compound	symmetry	theory	mean interband ε2 from 800 to 2500 nm
MnCo4Ga3	Pmmm	DFT-r2SCAN	28
Hf4Ga3	P6/mmm, No. 191	DFT-r2SCAN	36
Zr2Zn2GaAl	P-6m2	DFT-r2SCAN	20
Na2Ag3Cd	R-3m, No. 166	DFT-r2SCAN	65
SrCaIrGa	R3m, No. 160	r2SCAN+rVV10	28
TiTaW6	P4/mmm, No. 123	DFT-r2SCAN	31
MgZr2Ir2	Immm, No. 71	DFT-r2SCAN	29
Th3Pt4Al4	Immm, No. 71	DFT-r2SCAN	36